Q: What does DFT-r2SCAN give for tetragonal yttrium cobalt iridium germanide (YCoIrGe2) (I-4m2)?
A: The field gradient Vzz (Ge) is 4.95 ×10²¹ V/m², the field gradient's asymmetry (Ge) is 0.68, the quadrupole coupling size (Ge) is 23.4 MHz and the highest NQR line (Ge) is 3.76 MHz.

Task: estimate the optB88-vdW result for α-B6O.
Answer: energy of formation -0.76 eV per atom

Task: estimate the mBEEF result for hexagonal Ho2Fe6BC3 (P-6m2).
Answer: net moment 0.77 μB per atom

Q: What does r2SCAN+rVV10 give for a tetragonal Mn2Au(001)/tetragonal AgTcO4(001) stack?
A: The shortest distance across is 1.79 Å and the interface dipole is -1.61 eV.

Task: estimate the DFT-r2SCAN result for the 99Ru Mössbauer spectrum of tetragonal niobium ruthenium aluminum boride (Nb5Ru10AlB4) (P4/m).
Answer: mean isomer shift against Ru metal -0.14 mm/s

Q: What does DFT-r2SCAN give for tetragonal copper titanium tin fluoride (CuTi8Sn7F48) (P4/mmm)?
A: The energy of formation is -3.12 eV per atom.

Task: estimate the r2SCAN+rVV10 result for BiMgAuTe3 (P21/m).
Answer: elastic constant (C44) 6.7 GPa, elastic constant (C55) 8.9 GPa and elastic constant (C15) 5.0 GPa

Task: estimate the rMS-RPBEl result for tetragonal Sc3O4Br (P4/mmm).
Answer: hole mass (harmonic mean over directions) 0.974 m_e

Task: estimate the DFT-r2SCAN result for the 193Ir Mössbauer spectrum of tetragonal calcium iridium zinc arsenide (Ca2Ir4ZnAs3) (P-4m2).
Answer: mean isomer shift against Ir metal -0.28 mm/s

Q: What does DFT-r2SCAN give for tetragonal calcium gold zinc germanide (Ca2Au4Zn3Ge) (P-4m2)?
A: The plasma frequency is 4.68 eV, the rms Fermi velocity is 6.72 ×10⁵ m/s, the resistivity times mean free path is 16.3 ×10⁻¹⁶ Ω m², the lowest plasma frequency is 3.44 eV, the highest plasma frequency is 5.19 eV and the resistivity times mean free path along best axis is 13.2 ×10⁻¹⁶ Ω m².

Q: What does DFT-r2SCAN give for Cu2ScO4 (C2/c)?
A: The shear modulus is 77.0 GPa, the Young's modulus is 203 GPa, the Poisson ratio is 0.32, the density is 5.67 g/cm³, the hydrostatic bulk modulus is 185 GPa and the universal anisotropy index is 0.54.

Task: estimate the DFT-r2SCAN result for tetragonal vanadium sulfide (VS2) (I-4m2).
Answer: net moment 0.33 μB per atom

Q: What does DFT-r2SCAN give for monoclinic WTeO6 (P21/c)?
A: The computed least direct gap with spin-orbit coupling is 2.36 eV.

Task: estimate the r2SCAN+rVV10 result for R-3m SrSn2As2(0001) on P63/m Si3N4(10-10).
Answer: shortest distance across 2.17 Å and interface dipole -1.80 eV

Q: What does r2SCAN+U give for cubic barium gadolinium uranium oxide (Ba2GdUO6) (Fm-3m)?
A: The site moments (Gd) is 6.82 μB, the site moments (U) is 0.89 μB and the site moments (O) is -0.03 μB.

Task: estimate the DFT-r2SCAN result for orthorhombic silver gold silicide (Ag2Au8Si) (Imm2).
Answer: field gradient Vzz (Ag) -3.14 ×10²¹ V/m², field gradient's asymmetry (Ag) 0.45, field gradient Vzz (Si) 3.64 ×10²¹ V/m² and field gradient's asymmetry (Si) 0.29